DFT results

r²SCAN gives monoclinic CaSb₃O(PO₄)₃ in P2₁/m a ΔE_hull of 138 meV per atom, a cohesive energy Ec of 4.92 eV atom⁻¹, a density of 3.86 g/cc and a formation energy per atom including spin-orbit coupling of -2.072 eV atom⁻¹. r²SCAN predicts that cubic RbLa₃F₁₀ in Fm3̄m has a ΔE_hull of 30 meV per atom, a cohesive energy Ec of 5.79 eV atom⁻¹ and a density of 4.89 g/cc. r²SCAN predicts that Li3Tm3ZrSe8 in R-3m (remark: 4f levels left out) has a ΔE_hull of 4 meV per atom and a density of 5.87 g/cc. r²SCAN predicts that rhombohedral CsTl₂AlF₆ in R3̄m has a ΔE_hull of 12 meV per atom, a cohesive energy Ec of 4.33 eV atom⁻¹, a density of 5.66 g/cc and a formation energy per atom including spin-orbit coupling of -2.921 eV atom⁻¹. r2SCAN+rVV10 gives Cs7TaP4 in Pmn21 a ΔE_hull of 0.0 meV per atom, a cohesive energy Ec of 2.93 eV atom⁻¹, a density of 4.54 g/cc and a formation energy per atom including spin-orbit coupling of -0.595 eV atom⁻¹. r²SCAN predicts that CmClF2 in Cmcm has a ΔE_hull of 0.0 meV per atom, a cohesive energy Ec of 5.41 eV atom⁻¹, a density of 7.72 g/cc, a total magnetization of 7 μB per formula unit and a formation energy per atom including spin-orbit coupling of -3.675 eV atom⁻¹. r2SCAN+U gives CuCo2O4 in I41/amd a ΔE_hull of 2 meV per atom and a density of 6.31 g/cc. r²SCAN gives rhombohedral Li₄GaAl₃O₈ in R3̄m a ΔE_hull of 18 meV per atom, a cohesive energy Ec of 5.43 eV atom⁻¹ and a density of 3.88 g/cc. r2SCAN+U+rVV10 predicts that trigonal Tl₃Mg₂MnCl₉ in P3̄m1 has a ΔE_hull of 16 meV per atom, a density of 4.70 g/cc and a formation energy per atom including spin-orbit coupling of -1.626 eV atom⁻¹. r2SCAN+U predicts that monoclinic Ba₄ZrV₃O₁₂ in C2 has a ΔE_hull of 44 meV per atom and a density of 5.94 g/cc. r2SCAN+rVV10 predicts that rhombohedral NpH₂Br in R3̄m has a ΔE_hull of 4 meV per atom, a cohesive energy Ec of 3.83 eV atom⁻¹, a density of 7.85 g/cc and a formation energy per atom including spin-orbit coupling of -1.015 eV atom⁻¹. r²SCAN predicts that cubic CsPaO₃ in Pm3̄m has a ΔE_hull of 5 meV per atom, a cohesive energy Ec of 6.41 eV atom⁻¹, a density of 7.87 g/cc and a formation energy per atom including spin-orbit coupling of -3.317 eV atom⁻¹. r2SCAN+U predicts that monoclinic CaVF₅ in P2₁/c has a ΔE_hull of 0.0 meV per atom and a density of 3.12 g/cc. r2SCAN+rVV10 gives RbPSe6 in Pca21 a ΔE_hull of 0.0 meV per atom, a cohesive energy Ec of 2.99 eV atom⁻¹ and a density of 4.25 g/cc. r2SCAN+U gives tetragonal MnTiSnO₆ in P4₂nm a ΔE_hull of 44 meV per atom, a density of 5.53 g/cc and a formation energy per atom including spin-orbit coupling of -2.326 eV atom⁻¹. r2SCAN+rVV10 gives triclinic C₁₆H₁₃NO in P1̄ a ΔE_hull of 160 meV per atom, a cohesive energy Ec of 5.28 eV atom⁻¹ and a density of 1.39 g/cc. r²SCAN predicts that orthorhombic BaTb₂ZnO₅ in Pnma (remark: 4f levels left out) has a ΔE_hull of 0.0 meV per atom and a density of 7.94 g/cc. r²SCAN gives orthorhombic Ca₂GeS₄ in Ama2 a ΔE_hull of 40 meV per atom, a cohesive energy Ec of 4.41 eV atom⁻¹ and a density of 2.87 g/cc. As measured, Ca2GeS4 (orthorhombic, Pnma) has a density of 2.66 g/cm³ (calculated from X-ray cell). r2SCAN+rVV10 gives orthorhombic CsK₂AgBr₄ in Cmcm a ΔE_hull of 18 meV per atom, a cohesive energy Ec of 3.06 eV atom⁻¹ and a density of 3.71 g/cc. r2SCAN+rVV10 predicts that Ga2PbAt6 in R3 has a ΔE_hull of 0.0 meV per atom, a density of 6.91 g/cc and a formation energy per atom including spin-orbit coupling of -0.328 eV atom⁻¹. r²SCAN gives monoclinic PdCrO₄ in C2/c a ΔE_hull of 15 meV per atom, a cohesive energy Ec of 4.47 eV atom⁻¹ and a density of 4.19 g/cc. r2SCAN+rVV10 gives triclinic C₅H₁₁Cl₂O₃V in P1̄ a ΔE_hull of 144 meV per atom, a cohesive energy Ec of 4.29 eV atom⁻¹ and a density of 1.81 g/cc. r2SCAN+rVV10 gives cubic Rb₄PbU₃S₁₂ in Im3̄m a ΔE_hull of 68 meV per atom, a cohesive energy Ec of 4.42 eV atom⁻¹, a density of 4.85 g/cc and a formation energy per atom including spin-orbit coupling of -1.364 eV atom⁻¹. r²SCAN predicts that CaBi2Ta2O9 in Cmc21 has a ΔE_hull of 0.0 meV per atom, a cohesive energy Ec of 6.04 eV atom⁻¹, a density of 8.55 g/cc and a formation energy per atom including spin-orbit coupling of -2.537 eV atom⁻¹.